Computed values

| formula | symmetry | functional | result |
|---|---|---|---|
| KAg<sub>2</sub>(SeO<sub>3</sub>)<sub>2</sub> | P-1 | r²SCAN shifted to the HSE06 gap | theoretical absorption onset energy minus bandgap 0.00 eV; photon energy at which the direct absorption coefficient reaches 10 μm⁻¹ 0.92 eV; absorption coefficient at 589 nm from direct transitions 19 per μm; photovoltaic efficiency limit of a 0.5 μm film from direct optical transitions 29.4 % |
| Ba<sub>4</sub>PtSn | C2/c | r2SCAN | plasma frequency 1.44 eV; square root of the mean-square Fermi velocity 2.17 ×10⁵ m/s; electrical resistivity times electron MFP 58.3 ×10⁻¹⁶ Ω m²; minimum plasma frequency 1.18 eV; ω<sub>p</sub>,max 1.74 eV; ρλ product along the best axis 45.6 ×10⁻¹⁶ Ω m² |
| Ti6TaFe5 | Immm | r2SCAN | magnetic moment at the Ta site 0.45 μ_B |
| TlCaZnBr<sub>5</sub> | C2/c | r²SCAN+rVV10 | minimum Zn–Br interatomic distance 2.41 angstrom; minimum Ca–Br interatomic distance 2.76 angstrom; minimum Tl–Br interatomic distance 3.18 angstrom |